When the (101) surface of InAlP2 [I-42d] (ending in half a plane of P over In) is calculated with r2SCAN, the surface energy is 1.10 J/m2.

When InPO4 [Pnma] is calculated with r2SCAN, the elastic constant (C11) is 224 GPa, the elastic constant (C12) is 81.5 GPa, the elastic constant (C13) is 82.1 GPa, the elastic constant (C22) is 172 GPa, the elastic constant (C23) is 53.5 GPa and the elastic constant (C33) is 139 GPa.

When hole-type charge carriers in alpha-Mg3Sb2 is calculated with HSE06 + spin-orbit coupling, the Seebeck coefficient at 900 K (doping 1e+18 per cm³) is -107 μV/K, the Seebeck coefficient at 900 K (doping 1e+19 per cm³) is 215 μV/K and the Seebeck coefficient at 900 K (doping 1e+20 per cm³) is 161 μV/K.

We ran r2SCAN on BaMo6S8 [R-3] and found that its nearest neighbours (Mo–S) is 2.39 Å and its nearest neighbours (Ba–S) is 2.99 Å.

We ran r2SCAN+rVV10 on YInO3 (11-20) covered by HgIn (10-14) and found that its shortest distance across is 2.17 Å and its interface dipole is 0.66 eV.

When a neutral Al vacancy (8-fold site) in RhAl3 [P42/mnm] (32-atom cell, Rh-rich) is calculated with HSE06 (remark: doubtful: it includes the strain energy of another functional's geometry), the formation energy is 1.02 eV.

When Cs2SeO3 [P-3m1] is calculated with r2SCAN, the shear modulus is 7.4 GPa, the Young's modulus is 20.0 GPa, the Poisson ratio is 0.35, the density is 4.33 g/cm³, the hydrostatic bulk modulus is 22.1 GPa and the universal anisotropy index is 0.68.

We ran PET-OMAD-S (machine-learned potential) on Sc3Ir2Zn [P4/mmm] and found that its lowest optical phonon at the zone centre (negative if imaginary) is 83.76 cm⁻¹.